{"formula": "AsSY", "sg": "No. 62", "case": "electrons in the conduction band", "xc": "r2SCAN + SOC", "remark": "The undoped crystal's own electrons and holes change the coefficient by 10 μV/K or more up to 10¹⁹ per cm³ at 300 K, up to 10²⁰ at 600 K and up to 10²⁰ at 900 K, and the second set's often at heavier doping and lower temperature too. Those values hang on the gap, and on giving electrons and holes the same relaxation time. r2SCAN usually makes a gap too narrow", "Seebeck coefficient S at T = 300 K and doping concentration 1e+18 cm⁻³ [uV/K]": -111, "Seebeck coefficient S at T = 300 K and doping concentration 1e+19 cm⁻³ [uV/K]": -235, "Seebeck coefficient S at T = 300 K and doping concentration 1e+20 cm⁻³ [uV/K]": -116, "Seebeck coefficient S at T = 300 K and doping concentration 1e+21 cm⁻³ [uV/K]": -21}
{"formula": "Ni6Rh2Zn intermetallic", "sg": "No. 12", "xc": "r2SCAN", "incompressibility [GPa]": 212}
{"formula": "Ga2In2SSe3", "sg": "No. 8", "xc": "r2SCAN+D3(BJ)", "harmonic mean of the directional hole effective masses [mₑ]": 0.308}
{"formula": "hcp Ag", "sg": "P63/mmc", "case": "+2.25% shear strain between [0001] and [11-20]", "xc": "HSE06", "remark": "without LO-TO splitting", "maximum zone-center phonon frequency (no LO-TO splitting) [cm-1]": 162}
{"formula": "h-boron nitride", "sg": "No. 194", "case": "nitrogen-vacancy pair (N_{B}–V_{B})", "xc": "HSE06", "magnetic moment (q = +1) [μB]": 2, "magnetic moment (q = 0) [μB]": 1, "magnetic moment (q = -2) [μB]": 1}
{"formula": "Nb5W3", "sg": "P4/mmm", "xc": "r2SCAN", "modulus of rigidity (G) [GPa]": 54.0, "E [GPa]": 150, "Poisson's ratio": 0.39, "density [g/cm^3]": 12.3, "bulk modulus under hydrostatic loading [GPa]": 220, "A_U": 1.1}
{"formula": "Ag2HgS3SiTe", "sg": "No. 8", "xc": "r2SCAN and r2SCAN+rVV10", "remark": "signs depend on the cell's orientation", "ionic part of the EO coefficient r42 [pm/V]": 9.68, "ionic part of the EO coefficient r11 [pm/V]": -3.14, "ionic part of the EO coefficient r13 [pm/V]": -3.47, "ionic part of the EO coefficient r51 [pm/V]": -2.47, "ionic part of the EO coefficient r53 [pm/V]": -1.06, "ionic part of the EO coefficient r23 [pm/V]": 4.03}
{"formula": "CuPdNi2Al2", "sg": "Amm2", "xc": "HISS", "theoretical band gap [eV]": 0.0}
{"formula": "B0.45Zn0.22Al0.17Ca0.16Ox glass", "xc": "r2SCAN+rVV10", "remark": "a learned potential made the glass", "harmonic c_V at 500 K [kJ/(kg K)]": 0.894, "harmonic c_V at 600 K [kJ/(kg K)]": 0.948}
{"formula": "Ir2La6S3Se", "sg": "No. 12", "xc": "r2SCAN+rVV10", "reflectivity for light of wavelength 450 nm [%]": 36, "reflectivity for light of wavelength 550 nm [%]": 27, "reflectivity for light of wavelength 633 nm [%]": 20, "reflectivity for light of wavelength 650 nm [%]": 19}
{"formula": "FeAu2 intermetallic", "sg": "No. 12", "xc": "r2SCAN", "average Fe Bader charge [e]": 0.63, "average Au Bader charge [e]": -0.32}
{"formula": "potassium lanthanum sulfide KLaS4", "sg": "No. 125", "xc": "r2SCAN", "r²SCAN energy gap without spin-orbit interaction [eV]": 1.68}
{"formula": "calcium aluminum molybdenum oxide Ca7AlMo8O32", "sg": "No. 1", "xc": "r2SCANh", "theoretical band gap [eV]": 1.1}
{"formula": "BiIn2RuO8", "sg": "Cmmm", "xc": "HSE06", "theoretical band gap [eV]": 1.5}
{"formula": "calcium platinum ruthenium oxide Ca2PtRuO6", "sg": "No. 12", "xc": "r2SCAN", "C46 [GPa]": -22.8}
{"formula": "AlClS", "sg": "No. 156", "case": "2D slab, 3L", "xc": "r2SCAN+D3(BJ)", "cleavage energy E_cl [J m-2]": 0.4}